Simulation summary

Q: What does DFT (r2SCAN) give for the Sc-Rh-Zn compound Sc$_{6}$RhZn$_{5}$ (Cmmm, #65)?
A: The reflectance (λ = 450 nm) is 42 %, the reflectance (λ = 550 nm) is 46 %, the reflectance (λ = 633 nm) is 49 % and the reflectance (λ = 650 nm) is 49 %.

Q: What does DFT (r2SCAN) give for the Tb-Mg-Ir compound Tb$_{4}$MgIr (F-43m, #216)?
A: The reflectance (λ = 450 nm) is 57 %, the reflectance (λ = 550 nm) is 56 %, the reflectance (λ = 633 nm) is 53 % and the reflectance (λ = 650 nm) is 54 %.

Q: What does DFT (r2SCAN) give for NdCu4Al8 (#139)?
A: The reflectance (λ = 450 nm) is 66 %, the reflectance (λ = 550 nm) is 63 %, the reflectance (λ = 633 nm) is 63 % and the reflectance (λ = 650 nm) is 63 %.

Task: estimate the DFT (r2SCAN) result for holmium rhodium boride (HoRh$_{3}$B$_{2}$) (P6/mmm, #191).
Answer: reflectance (λ = 450 nm) 46 %, reflectance (λ = 550 nm) 54 %, reflectance (λ = 633 nm) 58 % and reflectance (λ = 650 nm) 59 %

Task: estimate the DFT (r2SCAN) result for Ca5Ni2As (I4/mcm).
Answer: reflectance (λ = 450 nm) 37 %, reflectance (λ = 550 nm) 39 %, reflectance (λ = 633 nm) 39 % and reflectance (λ = 650 nm) 39 %

Task: estimate the DFT (r2SCAN) result for MgPd3Au2 (Cmmm).
Answer: reflectance (λ = 450 nm) 52 %, reflectance (λ = 550 nm) 56 %, reflectance (λ = 633 nm) 59 % and reflectance (λ = 650 nm) 59 %

Q: What does DFT (r2SCAN) give for titanium tantalum silicide (TiTa$_{2}$Si$_{6}$) (C222, #21)?
A: The reflectance (λ = 450 nm) is 50 %, the reflectance (λ = 550 nm) is 50 %, the reflectance (λ = 633 nm) is 46 % and the reflectance (λ = 650 nm) is 46 %.

Q: What does DFT (r2SCAN) give for the Mn-Ru compound Mn$_{8}$Ru (I4/mmm, #139)?
A: The reflectance (λ = 450 nm) is 56 %, the reflectance (λ = 550 nm) is 57 %, the reflectance (λ = 633 nm) is 56 % and the reflectance (λ = 650 nm) is 55 %.

Task: estimate the DFT (r2SCAN) result for the Nb-Rh-Ga compound Nb$_{5}$Rh$_{6}$Ga (Immm, #71).
Answer: reflectance (λ = 450 nm) 57 %, reflectance (λ = 550 nm) 57 %, reflectance (λ = 633 nm) 60 % and reflectance (λ = 650 nm) 60 %

Q: What does DFT (r2SCAN) give for the La-Mg-Ru-Pd compound La$_{2}$Mg$_{4}$RuPd (Amm2, #38)?
A: The reflectance (λ = 450 nm) is 54 %, the reflectance (λ = 550 nm) is 56 %, the reflectance (λ = 633 nm) is 57 % and the reflectance (λ = 650 nm) is 57 %.

Q: What does DFT (r2SCAN) give for CaSiB (P-6m2, #187)?
A: The reflectance (λ = 450 nm) is 28 %, the reflectance (λ = 550 nm) is 24 %, the reflectance (λ = 633 nm) is 25 % and the reflectance (λ = 650 nm) is 25 %.

Task: estimate the DFT (r2SCAN) result for the Ba-La-Zn compound Ba$_{2}$LaZn$_{6}$ (P6/mmm, #191).
Answer: reflectance (λ = 450 nm) 43 %, reflectance (λ = 550 nm) 62 %, reflectance (λ = 633 nm) 67 % and reflectance (λ = 650 nm) 68 %

Q: What does DFT (r2SCAN) give for the Ti-V-Al compound TiVAl$_{6}$ (P4/mmm, #123)?
A: The reflectance (λ = 450 nm) is 47 %, the reflectance (λ = 550 nm) is 54 %, the reflectance (λ = 633 nm) is 52 % and the reflectance (λ = 650 nm) is 52 %.

Task: estimate the DFT (r2SCAN) result for zirconium copper arsenide (ZrCuAs$_{2}$) (I4/mmm, #139).
Answer: reflectance (λ = 450 nm) 52 %, reflectance (λ = 550 nm) 55 %, reflectance (λ = 633 nm) 55 % and reflectance (λ = 650 nm) 54 %

Task: estimate the DFT (r2SCAN) result for PdRh2Te2 (Ibam).
Answer: reflectance (λ = 450 nm) 53 %, reflectance (λ = 550 nm) 56 %, reflectance (λ = 633 nm) 57 % and reflectance (λ = 650 nm) 57 %

Q: What does DFT (r2SCAN) give for Ca5Ag4Ga (P4/mmm)?
A: The reflectance (λ = 450 nm) is 50 %, the reflectance (λ = 550 nm) is 58 %, the reflectance (λ = 633 nm) is 67 % and the reflectance (λ = 650 nm) is 68 %.